Simulation summary

Ca7Ni12O32V (P1) by r²SCAN+U (remark: the magnetic order is undecided) => total spin moment 3.00 μB/formula unit
AuNa3S2 (R-3c) by HSE06 hybrid DFT => total spin moment 0.00 μB/formula unit
Fe2SeTe (Pmmn) by DFT-LDA (remark: another spin order may be lower) => total spin moment 2.72 μB/formula unit
CuCr2Se2O10 (C2/m) by r2SCAN meta-GGA (remark: another spin order may be lower) => total spin moment 5.00 μB/formula unit
lithium vanadium disulfide (LiVS2) (P63/mmc) by r2SCAN meta-GGA => total spin moment 0.00 μB/formula unit
spinel Gd2MgSe4 by r²SCAN+rVV10 => total spin moment 0.00 μB/formula unit
CoPrSi (P4/nmm) by MS-B86bl (remark: 4f moments left out) => total spin moment 0.28 μB/formula unit
Zr4W3Re5 (Amm2) by r2SCAN meta-GGA => total spin moment 0.00 μB/formula unit